Calculated properties

orthorhombic AsAuTe (P2_12_12_1) was studied in r2SCAN+D4, where its magnetic moment equals 0.00 μB/atom.